compound	space group	case	functional	result
orthorhombic Ca₃MgZn	Cmcm	-	r²SCAN	Ca–Mg nearest-neighbor distance 3.28 Å; Ca–Zn nearest-neighbor distance 3.29 Å
Ag2PdSn	P-6m2	Cd substituting for Pd, 1 in 9	r²SCAN	ΔE_sub -0.78 eV
(NH4)2CuF4·2H2O	C2/c	-	r2SCAN+rVV10	electron density-of-states effective mass 22 m₀; effective conduction band density of states (300 K) 2.6e+21 cm⁻³; spacing of the two lowest conduction bands in the spin channel of the CBM 0.00 eV; hole effective mass 22 m₀; density of states effective mass of holes 17 m₀; VB effective density of states at 300 K 1.8e+21 cm⁻³
HfO₂ (111) [Fm3̄m] on top of RbNdO₂ (0001) [R3̄m]	-	-	r2SCAN+rVV10	work of separation W_sep 0.253 J m⁻²; shortest nearest-neighbor distance across the interface 3.30 Å; interface dipole (ID) 0.816 eV